{"formula": "Y3Au4Sn4", "sg": "Immm", "xc": "r²SCAN", "average net Bader charge per Y atom [e]": 1.70, "average net Bader charge per Au atom [e]": -0.99, "average net Bader charge per Sn atom [e]": -0.29}